First-principles data

tetragonal BaSr2Ag2 [No. 127] | r2SCAN meta-GGA | unscreened free-carrier plasma energy ħω_p: 2.11 eV | minimum Drude plasma frequency over polarization directions: 1.98 eV | energy of the lowest plasmon mode: 4.07 eV | optical transparency window width ΔE above the plasmon: 0.00 eV | plasmonic figure of merit −ε′/ε″ at 633 nm: 0.49 | total solar absorptance of an opaque surface: 38 %
SrPtAuGa2 [P4/nmm] | r2SCAN meta-GGA | unscreened free-carrier plasma energy ħω_p: 4.90 eV | minimum Drude plasma frequency over polarization directions: 3.83 eV | energy of the lowest plasmon mode: 11.96 eV | plasmonic figure of merit −ε′/ε″ at 633 nm: 0.74 | total solar absorptance of an opaque surface: 31 % | daylight transmittance of a 10 nm film: 29 %
tetragonal MoCr2Ga [No. 131] | r2SCAN meta-GGA | unscreened free-carrier plasma energy ħω_p: 3.46 eV | energy of the lowest plasmon mode: 20.09 eV | total solar absorptance of an opaque surface: 42 % | daylight transmittance of a 10 nm film: 20 % | mean imaginary part of the interband dielectric function from 800 to 2500 nm: 43
trigonal Sc2MgCu3 [No. 164] | r2SCAN meta-GGA | unscreened free-carrier plasma energy ħω_p: 4.01 eV | energy of the lowest plasmon mode: 12.91 eV | plasmonic figure of merit −ε′/ε″ at 633 nm: 0.76 | total solar absorptance of an opaque surface: 35 % | daylight transmittance of a 10 nm film: 51 % | width of the photon-energy range with hyperbolic dispersion: 0.00 eV
tetragonal LaCo2B2C [No. 139] | r2SCAN meta-GGA | unscreened free-carrier plasma energy ħω_p: 3.16 eV | minimum Drude plasma frequency over polarization directions: 2.24 eV | energy of the lowest plasmon mode: 15.27 eV | plasmonic figure of merit −ε′/ε″ at 633 nm: 0.04 | total solar absorptance of an opaque surface: 44 % | daylight transmittance of a 10 nm film: 21 %
cubic NbFe4Ni [No. 216] | r2SCAN meta-GGA | unscreened free-carrier plasma energy ħω_p: 2.81 eV | energy of the lowest plasmon mode: 10.20 eV | plasmonic figure of merit −ε′/ε″ at 633 nm: 0.10 | total solar absorptance of an opaque surface: 38 % | daylight transmittance of a 10 nm film: 18 % | mean imaginary part of the interband dielectric function from 800 to 2500 nm: 59
Sc4CN [P2/m] | r2SCAN meta-GGA | unscreened free-carrier plasma energy ħω_p: 2.61 eV | minimum Drude plasma frequency over polarization directions: 2.49 eV | energy of the lowest plasmon mode: 13.73 eV | total solar absorptance of an opaque surface: 62 % | daylight transmittance of a 10 nm film: 58 % | width of the photon-energy range with hyperbolic dispersion: 0.00 eV
hexagonal TaNi6Ga [No. 187] | r2SCAN meta-GGA | unscreened free-carrier plasma energy ħω_p: 2.51 eV | minimum Drude plasma frequency over polarization directions: 1.93 eV | energy of the lowest plasmon mode: 16.68 eV | total solar absorptance of an opaque surface: 39 % | daylight transmittance of a 10 nm film: 15 % | width of the photon-energy range with hyperbolic dispersion: 0.00 eV
Y2Pd3Ga5 [Ibam] | r2SCAN meta-GGA | unscreened free-carrier plasma energy ħω_p: 2.92 eV | minimum Drude plasma frequency over polarization directions: 2.59 eV | energy of the lowest plasmon mode: 13.72 eV | plasmonic figure of merit −ε′/ε″ at 633 nm: 0.29 | total solar absorptance of an opaque surface: 42 % | daylight transmittance of a 10 nm film: 33 %
monoclinic Ba2Nd2Co4O11 [No. 10] | r2SCAN+U | unscreened free-carrier plasma energy ħω_p: 1.99 eV | minimum Drude plasma frequency over polarization directions: 0.12 eV | energy of the lowest plasmon mode: 21.11 eV | total solar absorptance of an opaque surface: 75 % | daylight transmittance of a 10 nm film: 64 % | width of the photon-energy range with hyperbolic dispersion: 0.53 eV
monoclinic Sr2Pt6SnSi [No. 12] | r2SCAN meta-GGA | unscreened free-carrier plasma energy ħω_p: 3.45 eV | minimum Drude plasma frequency over polarization directions: 3.01 eV | energy of the lowest plasmon mode: 11.77 eV | plasmonic figure of merit −ε′/ε″ at 633 nm: 0.05 | total solar absorptance of an opaque surface: 44 % | daylight transmittance of a 10 nm film: 25 %
SrWMnP2 [I-4m2] | r2SCAN meta-GGA | unscreened free-carrier plasma energy ħω_p: 3.15 eV | minimum Drude plasma frequency over polarization directions: 2.13 eV | energy of the lowest plasmon mode: 17.03 eV | total solar absorptance of an opaque surface: 55 % | daylight transmittance of a 10 nm film: 34 % | width of the photon-energy range with hyperbolic dispersion: 0.00 eV
orthorhombic Ca3Ge2Si2 [No. 71] | r2SCAN meta-GGA | unscreened free-carrier plasma energy ħω_p: 3.64 eV | minimum Drude plasma frequency over polarization directions: 2.99 eV | energy of the lowest plasmon mode: 13.74 eV | total solar absorptance of an opaque surface: 56 % | daylight transmittance of a 10 nm film: 51 % | width of the photon-energy range with hyperbolic dispersion: 0.00 eV
tetragonal La2PdGa4Al3 [No. 115] | r2SCAN meta-GGA | unscreened free-carrier plasma energy ħω_p: 3.33 eV | minimum Drude plasma frequency over polarization directions: 2.37 eV | energy of the lowest plasmon mode: 13.53 eV | plasmonic figure of merit −ε′/ε″ at 633 nm: 0.32 | total solar absorptance of an opaque surface: 37 % | daylight transmittance of a 10 nm film: 18 %
orthorhombic Ca3AuN [No. 62] | r2SCAN meta-GGA | unscreened free-carrier plasma energy ħω_p: 3.10 eV | minimum Drude plasma frequency over polarization directions: 2.97 eV | energy of the lowest plasmon mode: 10.02 eV | total solar absorptance of an opaque surface: 54 % | daylight transmittance of a 10 nm film: 75 % | width of the photon-energy range with hyperbolic dispersion: 0.00 eV
monoclinic SrLaGa2 [No. 11] | r2SCAN meta-GGA | unscreened free-carrier plasma energy ħω_p: 1.93 eV | minimum Drude plasma frequency over polarization directions: 1.38 eV | energy of the lowest plasmon mode: 11.53 eV | total solar absorptance of an opaque surface: 50 % | daylight transmittance of a 10 nm film: 26 % | width of the photon-energy range with hyperbolic dispersion: 0.00 eV
tetragonal LaTc2Si2B [No. 123] | r2SCAN meta-GGA | unscreened free-carrier plasma energy ħω_p: 2.22 eV | minimum Drude plasma frequency over polarization directions: 2.02 eV | energy of the lowest plasmon mode: 16.48 eV | total solar absorptance of an opaque surface: 48 % | daylight transmittance of a 10 nm film: 31 % | width of the photon-energy range with hyperbolic dispersion: 0.00 eV
tetragonal Sr2RhAg3Sn4 [No. 115] | r2SCAN meta-GGA | unscreened free-carrier plasma energy ħω_p: 4.92 eV | minimum Drude plasma frequency over polarization directions: 2.10 eV | energy of the lowest plasmon mode: 11.61 eV | plasmonic figure of merit −ε′/ε″ at 633 nm: 0.98 | total solar absorptance of an opaque surface: 35 % | daylight transmittance of a 10 nm film: 49 %
SrPt2Sb2 [I4/mmm] | r2SCAN meta-GGA | unscreened free-carrier plasma energy ħω_p: 4.92 eV | minimum Drude plasma frequency over polarization directions: 4.82 eV | energy of the lowest plasmon mode: 13.42 eV | total solar absorptance of an opaque surface: 44 % | daylight transmittance of a 10 nm film: 20 % | width of the photon-energy range with hyperbolic dispersion: 0.00 eV
tetragonal Sr2Au4In3Bi [No. 115] | r2SCAN meta-GGA | unscreened free-carrier plasma energy ħω_p: 4.49 eV | minimum Drude plasma frequency over polarization directions: 2.78 eV | energy of the lowest plasmon mode: 10.63 eV | plasmonic figure of merit −ε′/ε″ at 633 nm: 0.76 | total solar absorptance of an opaque surface: 32 % | daylight transmittance of a 10 nm film: 36 %
tetragonal Mo4Ir5Zn [No. 123] | r2SCAN meta-GGA | unscreened free-carrier plasma energy ħω_p: 6.68 eV | minimum Drude plasma frequency over polarization directions: 5.41 eV | energy of the lowest plasmon mode: 13.35 eV | total solar absorptance of an opaque surface: 34 % | daylight transmittance of a 10 nm film: 11 % | width of the photon-energy range with hyperbolic dispersion: 0.00 eV
ScPt [Cmcm] | r2SCAN meta-GGA | unscreened free-carrier plasma energy ħω_p: 4.94 eV | minimum Drude plasma frequency over polarization directions: 3.58 eV | energy of the lowest plasmon mode: 11.60 eV | total solar absorptance of an opaque surface: 43 % | daylight transmittance of a 10 nm film: 26 % | width of the photon-energy range with hyperbolic dispersion: 0.00 eV
orthorhombic La4CoBiSb [No. 63] | r2SCAN+rVV10 | unscreened free-carrier plasma energy ħω_p: 2.45 eV | energy of the lowest plasmon mode: 10.67 eV | total solar absorptance of an opaque surface: 55 % | daylight transmittance of a 10 nm film: 34 % | width of the photon-energy range with hyperbolic dispersion: 0.00 eV | mean imaginary part of the interband dielectric function from 800 to 2500 nm: 21
monoclinic Ba2Ni5Ge4 [No. 12] | r2SCAN meta-GGA | unscreened free-carrier plasma energy ħω_p: 3.04 eV | minimum Drude plasma frequency over polarization directions: 1.92 eV | energy of the lowest plasmon mode: 12.40 eV | plasmonic figure of merit −ε′/ε″ at 633 nm: 0.09 | total solar absorptance of an opaque surface: 48 % | daylight transmittance of a 10 nm film: 39 %
tetragonal Pd5Au2Te [No. 139] | r2SCAN meta-GGA | unscreened free-carrier plasma energy ħω_p: 4.61 eV | minimum Drude plasma frequency over polarization directions: 4.53 eV | plasmonic figure of merit −ε′/ε″ at 633 nm: 0.34 | total solar absorptance of an opaque surface: 37 % | daylight transmittance of a 10 nm film: 23 % | width of the photon-energy range with hyperbolic dispersion: 0.00 eV
orthorhombic Hf5Ga6 [No. 65] | r2SCAN meta-GGA | unscreened free-carrier plasma energy ħω_p: 3.68 eV | minimum Drude plasma frequency over polarization directions: 2.86 eV | energy of the lowest plasmon mode: 15.44 eV | total solar absorptance of an opaque surface: 49 % | daylight transmittance of a 10 nm film: 30 % | width of the photon-energy range with hyperbolic dispersion: 0.00 eV
BaMgPdSn2 [P4/nmm] | r2SCAN meta-GGA | unscreened free-carrier plasma energy ħω_p: 4.16 eV | minimum Drude plasma frequency over polarization directions: 2.97 eV | energy of the lowest plasmon mode: 11.18 eV | total solar absorptance of an opaque surface: 45 % | daylight transmittance of a 10 nm film: 38 % | width of the photon-energy range with hyperbolic dispersion: 0.00 eV
tetragonal La2MgIr3Si4 [No. 115] | r2SCAN meta-GGA | unscreened free-carrier plasma energy ħω_p: 3.80 eV | minimum Drude plasma frequency over polarization directions: 2.22 eV | energy of the lowest plasmon mode: 15.98 eV | plasmonic figure of merit −ε′/ε″ at 633 nm: 0.30 | total solar absorptance of an opaque surface: 43 % | daylight transmittance of a 10 nm film: 38 %
cubic ScMgPtAg [No. 216] | r2SCAN meta-GGA | unscreened free-carrier plasma energy ħω_p: 6.04 eV | energy of the lowest plasmon mode: 11.73 eV | plasmonic figure of merit −ε′/ε″ at 633 nm: 0.54 | total solar absorptance of an opaque surface: 33 % | daylight transmittance of a 10 nm film: 45 % | mean imaginary part of the interband dielectric function from 800 to 2500 nm: 31
orthorhombic Zr6NiIr5 [No. 71] | r2SCAN meta-GGA | unscreened free-carrier plasma energy ħω_p: 4.57 eV | minimum Drude plasma frequency over polarization directions: 3.75 eV | energy of the lowest plasmon mode: 14.59 eV | plasmonic figure of merit −ε′/ε″ at 633 nm: 0.15 | total solar absorptance of an opaque surface: 39 % | daylight transmittance of a 10 nm film: 34 %
cubic Ru2HfGa [No. 225] | r2SCAN meta-GGA | unscreened free-carrier plasma energy ħω_p: 4.60 eV | energy of the lowest plasmon mode: 15.26 eV | total solar absorptance of an opaque surface: 49 % | daylight transmittance of a 10 nm film: 21 % | mean imaginary part of the interband dielectric function from 800 to 2500 nm: 16
monoclinic Y4ZnPSe2 [No. 10] | r2SCAN meta-GGA | unscreened free-carrier plasma energy ħω_p: 2.51 eV | minimum Drude plasma frequency over polarization directions: 2.30 eV | energy of the lowest plasmon mode: 15.90 eV | total solar absorptance of an opaque surface: 56 % | daylight transmittance of a 10 nm film: 53 % | width of the photon-energy range with hyperbolic dispersion: 0.00 eV